First-principles data

compound  symmetry  functional  elastic constant (C11) [GPa]  elastic constant (C12) [GPa]  elastic constant (C13) [GPa]  elastic constant (C22) [GPa]  elastic constant (C23) [GPa]  elastic constant (C33) [GPa]
Ti3O  Cmmm  r²SCAN  267  87.6  61.5  337  85.4  348